First-principles data

When Tl2Fe3O3(AsO4)2 in C2 is calculated with r2SCAN meta-GGA, the cell volume is 604.4 Å³ and the number of atoms in the cell is 36.
When fcc elemental tantalum is calculated with DFT (PBE), the cell volume is 75.13 Å³, the number of atoms in the cell is 4 and the volume per atom is 18.78 Å³.
When CaMgTe2 in R-3m is calculated with r2SCAN meta-GGA, the unit cell volume (hexagonal axes, Z = 3) is 352.1 Å³.
When B1 vanadium(IV) carbide is calculated with DFT-LDA, the cell volume (8 atoms) is 68.34 Å³.
When BNa3P2 in P21/c is calculated with r2SCAN+rVV10, the cell volume is 535.4 Å³ and the number of atoms in the cell is 24.
We ran r2SCAN+rVV10 on Br3Cl3INb3Te in Cm and found that its cell volume V is 593.3 Å³ and its number of atoms in the cell is 22.
When Cs2Hf2NaS10Sc3 in Cm is calculated with r2SCAN+rVV10, the unit cell volume is 961.9 Å³ and the number of formula units Z is 2.
When Al8Cu3La3 in Immm is calculated with r2SCAN meta-GGA, the unit cell volume is 557.5 Å³, the number of atoms in the cell is 28 and the volume per atom is 19.91 Å³.